First-principles data

When La12Co5In (space group Immm, #71) is calculated with DFT (r2SCAN), the La 5d orbital occupancy per atom is 2.3, the centroid of the occupied La 5d PDOS (EF = 0) is -1.48 eV, the La 4f orbital occupancy per atom is 0.2, the centroid of the occupied La 4f PDOS (EF = 0) is -1.20 eV, the Co 3d orbital occupancy per atom is 7.8 and the centroid of the occupied Co 3d PDOS (EF = 0) is -1.84 eV.
When CdO (space group Pm-3n, #223) is calculated with DFT (r2SCAN), the Cd 4d orbital occupancy per atom is 9.9, the occupied Cd 4d band center relative to the valence band maximum is -6.47 eV, the O 2p orbital occupancy per atom is 5.3 and the occupied O 2p band center relative to the valence band maximum is -1.85 eV.